Calculated properties

1. Li2CdPb (space group F-43m): HSE calculated fundamental gap including spin–orbit effects 0.00 eV
2. cubic MgCu4Zn (space group F-43m): HSE minimum optical phonon frequency ω_min at the Γ point (imaginary modes negative) 70.90 cm-1
3. AuGe2Te2 (space group C2/c): r²SCAN+rVV10 ΔEf 0.05 eV atom⁻¹
4. tetragonal MgMnPt2 (space group I4/mmm): r²SCAN + SOC anisotropy constant K 2.12 MJ/m³, MAE 0.80 meV per magnetic atom
5. trigonal WMoTe2Se2 (space group P3m1): HSE calculated Eg^dir 0.64 eV, calculated fundamental gap including spin–orbit effects 0.33 eV, calculated SOC-corrected minimum direct gap 0.33 eV
6. GdSi on AlN(10-10): r²SCAN γ_int 1.60 J/m^2
7. hexagonal CrS (space group P63/mmc): BEEF-vdW (remark: not the ground state) minimum optical phonon frequency ω_min at the Γ point (imaginary modes negative) 145.6 cm-1
8. tetragonal La2SbO2 (space group I4/mmm): r²SCAN Sb 5p orbital occupancy per atom 3.7, centroid of the occupied Sb 5p PDOS (EF = 0) -1.43 eV, O 2p orbital occupancy per atom 4.7, centroid of the occupied O 2p PDOS (EF = 0) -3.92 eV
9. orthorhombic Rh2Ga (space group Pnma): r²SCAN L* (CIELAB colour) 86, CIELAB a* -2, CIELAB b* 6, C*ab 7
10. cubic Sr7CaTi8O24 (space group Pm-3m): r²SCAN distance between the nearest titanium and oxygen atoms 1.94 Å, distance between the nearest calcium and oxygen atoms 2.74 Å, distance between the nearest strontium and oxygen atoms 2.75 Å
11. C9H3FMn2O6 (space group C2/c): r²SCAN+rVV10 Mn-site Vzz -4.86 ×10²¹ V/m², EFG asymmetry parameter η at the Mn site 0.63, absolute value of the nuclear quadrupole coupling constant of manganese 38.8 MHz, highest ν_NQR(Mn) 10.9 MHz, F-site Vzz 2.32 ×10²¹ V/m², EFG asymmetry parameter η at the F site 0.24
12. cubic Bi12SnO20 (space group I23), O interstitial (O_i), in the growth regime where the defect forms most readily: r²SCAN with HSE06 band edges (remark: further charges may be stable) charge-state +1 formation energy (EF at the VB maximum) 1.39 eV, charge-state 0 formation energy (EF at the VB maximum) 2.21 eV, charge-state -1 formation energy (EF at the VB maximum) 3.78 eV, charge-state -2 formation energy (EF at the VB maximum) 5.24 eV
13. YRhGa (space group Pnma), (001) surface, ending in Ga over Rh: r²SCAN tensile surface stress τ averaged over in-plane directions 0.6 N/m
14. tetragonal MgLi2SnTe4 (space group I-4), under 2 GPa pressure: HSE minimum optical phonon frequency ω_min at the Γ point (imaginary modes negative) 40.13 cm-1
15. tetragonal Nb2CuSi2 (space group P4/mbm): r²SCAN magnetic moment per atom 0.00 Bohr magnetons per atom
16. hexagonal SrAg2Al3(10-11) surface (space group P6/mmm), outermost layer half a layer of Al, subsurface Ag: r²SCAN tensile surface stress τ averaged over in-plane directions 0.6 N/m
17. monoclinic PtVTe4 (space group P2/m): r²SCAN+rVV10 max. atomic-sphere spin moment ms 1.90 μB
18. monoclinic TaGaSCl4 (space group C2): r²SCAN+rVV10 mh* (harmonic average over directions) 0.637 m₀
19. hexagonal Ba3TiIr2O9 (space group P63/mmc): r²SCAN Ba root mean square displacement (1D RMSD) at 0 K 0.036 Å, Ti root mean square displacement (1D RMSD) at 0 K 0.040 Å, Ir root mean square displacement (1D RMSD) at 0 K 0.025 Å, O root mean square displacement (1D RMSD) at 0 K 0.057 Å
20. tetragonal Ta5GeB2 (space group I4/mcm), wavelength: 633, thickness: 10: r²SCAN, from the optical spectrum plasma frequency of the conduction electrons 3.56 eV
21. tetragonal SrBe2PAs (space group I4mm): PET-OMAD-S (machine-learned potential) isotropic shear modulus μ (Hill approximation) 32.47 GPa, Young's modulus (Voigt–Reuss–Hill average) 84.79 GPa, elastic stiffness coefficient c11 151.7 GPa, elastic stiffness coefficient c12 34.36 GPa, elastic stiffness coefficient c13 42.01 GPa, elastic stiffness coefficient c33 117.7 GPa
22. tetragonal Pd2Ni4ZnCd5 (space group I4/mmm), under 6 GPa pressure: LDA (VWN) mean density of states in a window of roughly ±0.4 eV centred on EF 0.406 states/eV per atom
23. triclinic BiInTa2O8 (space group P-1): r²SCAN mean atomic volume 12.8 A^3/atom
24. SrMgNBr (space group R-3m): r²SCAN (remark: without LO-TO splitting) maximum zone-center phonon frequency (no LO-TO splitting) 513 cm-1